RPA@r2SCAN predicts that B2AsP (space group Pmc21, #26) has an energy relative to the composition-weighted average of BP and BAs in their P63mc forms of 11.12 meV per atom.